Computed values

β-Si3N4 in P63/m, C on Si's site next to a vacancy of Si; DFT-r2SCAN (remark: C_Si–v_Si can rearrange into a lower defect; v_Si can rearrange into a lower defect); pairing energy (energy released on pairing) for C_Si^{0} + Vac_Si^{0} → (C_Si–Vac_Si)^{0}: 2.42 eV
NaBO2 in C2/c, on the lattice of AgBO2; r2SCAN+D3(BJ); calculated VBM–CBM gap: 4.37 eV
TaNbCo8Cu2 in P-4m2, 1 + 1 superlattice; DFT-r2SCAN; electronic density of states near the Fermi level (within about 0.4 eV): 0.954 states/eV per atom; DOS spin polarization near E_F: -50.91 %; maximum spin magnetic moment on a single atom: 1.608 μB
Fe2RuTe6 in P-31m; DFT-HSE06; calculated direct band gap: 0.76 eV
La4AuGeO in Cmcm; DFT-r2SCAN; n(Ge 4s) per atom summed over filled states: 1.4; occupied Ge 4s band centre relative to E_F: -7.93 eV; n(Ge 4p) per atom summed over filled states: 3.1; occupied Ge 4p band centre relative to E_F: -1.78 eV; n(O 2p) per atom summed over filled states: 4.7; occupied O 2p band centre relative to E_F: -5.42 eV
Cs3Ga2F9 in P63/mmc; DFT-r2SCAN; average net Bader charge per Cs atom: 0.94 e; average net Bader charge per Ga atom: 2.16 e; average net Bader charge per F atom: -0.79 e
CaPdGe2 in Immm; DFT-r2SCAN; principal EFG component V_zz at the Pd site: -6.49 ×10²¹ V/m²; Pd quadrupolar asymmetry parameter η_Q: 0.66; magnitude of e²qQ/h at the Pd site: 104 MHz; max. NQR freq. (Pd): 29.0 MHz
SrNpTaO6 in P-31c; DFT-r2SCAN; valence-band effective DOS at 300 K: 9.1e+20 cm⁻³; splitting between the top valence band and the next same-spin band: 0.00 eV; depth of the opposite-spin valence-band top below the VBM: 1.92 eV
ordered Cd0.2Zn0.8Se in R3m, -1.5% biaxial strain in the (0001) plane; Stillinger-Weber (force field); lowest q = 0 optical phonon frequency ν_opt (minus sign if imaginary): 40.70 1/cm
Fe4Pt4Ni in I4/mmm, (100) surface, 16.1 Å film; BEEF-vdW; electron work function: 5.05 eV
La2Ru3Ge5 in Ibam; DFT-r2SCAN; absorptive part of the interband relative permittivity at 0.5 eV: 44; absorptive part of the interband relative permittivity at 0.75 eV: 35; absorptive part of the interband relative permittivity at 1 eV: 27; absorptive part of the interband relative permittivity at 1.25 eV: 25; absorptive part of the interband relative permittivity at 1.5 eV: 19; absorptive part of the interband relative permittivity at 2 eV: 17
Y2AgO2 in I4/mmm; DFT-r2SCAN; bulk modulus B: 83 GPa
Sc2Ti2Ge2C in I4/mmm; DFT-r2SCAN; principal EFG component V_zz at the Sc site: -4.63 ×10²¹ V/m²; Sc quadrupolar asymmetry parameter η_Q: 0.00; magnitude of e²qQ/h at the Sc site: 24.6 MHz; max. NQR freq. (Sc): 5.28 MHz; principal EFG component V_zz at the Ti site: -13.0 ×10²¹ V/m²; Ti quadrupolar asymmetry parameter η_Q: 0.03
RbAuPaSe3 in Cmcm; r2SCAN+rVV10; principal EFG component V_zz at the Rb site: 1.54 ×10²¹ V/m²; Rb quadrupolar asymmetry parameter η_Q: 0.81; magnitude of e²qQ/h at the Rb site: 4.96 MHz; max. NQR freq. (Rb): 2.73 MHz
In2AlNAs2(100) slab in I-4m2, 7.9 Å film; DFT-HSE06; surface ionization potential: 5.01 eV
Hf2ZrIr2In3 in Amm2; DFT-r2SCAN; average interband dielectric loss factor ε″ over the 800–2500 nm band: 41
RbGa2P5O16 in Pc; r2SCAN shifted to the HSE06 gap; lowest photon energy with direct absorption coefficient α_dir ≥ 1 μm⁻¹: 7.66 eV; calculated energy difference ΔE (absorption onset minus band gap): 0.96 eV; lowest photon energy with direct absorption coefficient α_dir ≥ 10 μm⁻¹: 8.48 eV; 589 nm absorption coefficient due to k-conserving transitions: 0.00 per μm; photovoltaic efficiency limit of a 0.5 μm film from direct optical transitions: 0.0 %
Cu2ZnGeTeS3 in Cm, (110) surface, ending in half a plane of Zn over Te and, on the other side, ending in half a plane of Zn over S; DFT-r2SCAN; averaged surface energy E_surf: 0.47 J m-2; mean direction-averaged surface stress (tensile positive): 0.5 N/m
C3H5CdNO2S in P212121; r2SCAN+rVV10; hole effective mass along the a axis: 0.67 mₑ; hole effective mass along [001]: 2.7 mₑ; hole eff. mass (b direction): 2.9 mₑ
SnSbAs2 in Cm; r2SCAN+rVV10; optical reflectivity R at 450 nm: 76 %; optical reflectivity R at 550 nm: 75 %; optical reflectivity R at 633 nm: 72 %; optical reflectivity R at 650 nm: 72 %
SrBe2N2 in I4/mcm, Sr vacancy defect, in the growth that favours it most; r2SCAN with HSE06 band edges (remark: further charges may be stable); formation energy (E_F = E_g/2): 3.61 eV
CuCdGaS3(101) slab in C2221; r2SCAN+rVV10; surface ionization potential: 5.52 eV
SrRuO3 in P63mc; r2SCAN + SOC; m_orb(O) for M ∥ c: 0.005 μB; orbital moment μ_L of O for spins parallel to the a axis: 0.003 μB
SrCa3V4O12 in Pm; DFT-HSE06; electronic part of the relative permittivity (ε_el): 5.80; refraction index: 2.41; optical birefringence: 0.119; normal-incidence reflectance below the band gap: 0.171; electronic polarisability: 32.2 Å³ per formula unit